DFT results

According to r²SCAN+SOC, Ba3Si4 (P42/mnm) (remark: The undoped crystal's own electrons and holes change the coefficient by 10 μV/K or more up to 10¹⁹ per cm³ at 300 K, up to 10²⁰ at 600 K and up to 10²¹ at 900 K, and the second set's often at heavier doping and lower temperature too. Those values, of which some even have their sign reversed, hang on the gap, and on giving electrons and holes the same relaxation time. r2SCAN usually makes a gap too narrow. HSE06 gives these bands a gap of 0.33 eV) has an electrical conductivity per relaxation time σ/τ of the undoped material at 300 K of 0.36 ×10¹⁸ per Ω m s, an electrical conductivity per relaxation time σ/τ of the undoped material at 600 K of 2.3 ×10¹⁸ per Ω m s and an electrical conductivity per relaxation time σ/τ of the undoped material at 900 K of 5.7 ×10¹⁸ per Ω m s.
According to r2SCAN meta-GGA, a neutral sulfur vacancy in Cu₂BeSiS₄ (I4̄2m) (in the sulfur-rich limit) has an unrelaxed defect formation energy of 4.08 eV and a change in total magnetic moment of 0.0 Bohr magnetons.